tetragonal CdZnSi2As4 in I-4, T = 300 K | r²SCAN | 3rd-order/2nd-order force ratio in percent for thermal displacements with classical statistics 17 | 4ph percentage of the scattering rate of heat-carrying modes 11 | percentage contribution of tunneling to thermal conductivity 1
orthorhombic CdSiAsP in I212121, T = 300 K | r²SCAN | 3rd-order/2nd-order force ratio in percent for thermal displacements with classical statistics 17 | 4ph percentage of the scattering rate of heat-carrying modes 11 | percentage contribution of tunneling to thermal conductivity 1
Cs2PdAs2 in Cmcm, at 300 K | r2SCAN+rVV10 | 3rd-order/2nd-order force ratio in percent for thermal displacements with classical statistics 23 | 4ph percentage of the scattering rate of heat-carrying modes 16 | percentage contribution of tunneling to thermal conductivity 11
C15 TaV2 in Fd-3m, at 300 K | r²SCAN | 3rd-order/2nd-order force ratio in percent for thermal displacements with classical statistics 9 | 4ph percentage of the scattering rate of heat-carrying modes 3 | percentage contribution of tunneling to thermal conductivity 0.00
cubic TaRuAs in F-43m, T = 300 K | r²SCAN | 3rd-order/2nd-order force ratio in percent for thermal displacements with classical statistics 11 | 4ph percentage of the scattering rate of heat-carrying modes 2 | percentage contribution of tunneling to thermal conductivity 0.00
triclinic Sr4ZrN4 in P-1, T = 600 K | r²SCAN | 3rd-order/2nd-order force ratio in percent for thermal displacements with classical statistics 22 | 4ph percentage of the scattering rate of heat-carrying modes 15 | percentage contribution of tunneling to thermal conductivity 31
Ce3FeInS7 in P63, at 300 K | r²SCAN | 3rd-order/2nd-order force ratio in percent for thermal displacements with classical statistics 21 | 4ph percentage of the scattering rate of heat-carrying modes 7 | percentage contribution of tunneling to thermal conductivity 31
hexagonal LiBaAs in P-6m2, T = 300 K | r2SCAN+rVV10 | 3rd-order/2nd-order force ratio in percent for thermal displacements with classical statistics 18 | 4ph percentage of the scattering rate of heat-carrying modes 15 | percentage contribution of tunneling to thermal conductivity 1
KCu(CO3)F in Pmc21, at 300 K | r²SCAN | 3rd-order/2nd-order force ratio in percent for thermal displacements with classical statistics 14 | 4ph percentage of the scattering rate of heat-carrying modes 25 | percentage contribution of tunneling to thermal conductivity 21
rhombohedral SrAl2As2 in R-3m, T = 300 K | r2SCAN+rVV10 | 3rd-order/2nd-order force ratio in percent for thermal displacements with classical statistics 18 | 4ph percentage of the scattering rate of heat-carrying modes 8 | percentage contribution of tunneling to thermal conductivity 1
monoclinic MnSnSe4 in P2/m, T = 300 K | r2SCAN+rVV10 | 3rd-order/2nd-order force ratio in percent for thermal displacements with classical statistics 21 | 4ph percentage of the scattering rate of heat-carrying modes 6 | percentage contribution of tunneling to thermal conductivity 1
monoclinic MnV2Se4 in C2/m, T = 300 K | r²SCAN | 3rd-order/2nd-order force ratio in percent for thermal displacements with classical statistics 18 | 4ph percentage of the scattering rate of heat-carrying modes 6 | percentage contribution of tunneling to thermal conductivity 3